Compound  Symmetry  Functional  Result
BeZn5S4Te2  R3, #146  r²SCAN  unit-cell volume (hexagonal axes, 36 atoms) 768.9 Å³; volume per atom 21.36 Å³
YScO3  P63/mmc, #194  SevenNet-l3i5 (machine-learned potential)  unit-cell volume 138.7 Å³; number of atoms in the cell 10; volume per atom 13.87 Å³